Computed values

Be₂Te₃Zn (space group Cc) by HSEsol => volume 24 Å³ per atom
Al₂MoRh₃ (space group P4/mmm) by r²SCAN => volume 14 Å³ per atom
TiIr2Ga (space group I4/mmm) by PET-OMat-S (machine-learned potential) => volume 15 Å³ per atom
Cu₆Pt₅Zn (space group Immm) by PBEsol => volume 13 Å³ per atom
NiO₂₄P₆Sb₃ (space group R3) by r2SCAN+U => volume 13 Å³ per atom
Sn4Se3S (space group Cm) by BEEF-vdW => volume 36 Å³ per atom
Pt2SiGe2 (space group R3m) by PBEsol => volume 21 Å³ per atom
ordered Sn₀.₂₅Ge₀.₇₅S₀.₅Se₀.₅ (space group R3m), under 6 GPa pressure by SG4 => volume 19 Å³ per atom
ordered Zr₀.₂₅Ti₀.₇₅FeH (space group Fmm2) by SOGGA11 => volume 10 Å³ per atom
Fe₂Pt₆V (space group Fmmm) by r²SCAN => volume 14 Å³ per atom
Ag₂Co₃Cu₃ (space group P3m1) by PET-OMat-S (machine-learned potential) => volume 13 Å³ per atom
Ba₃Pd₄Sb₄ (space group C2/m) by r2SCAN+rVV10 => volume 27 Å³ per atom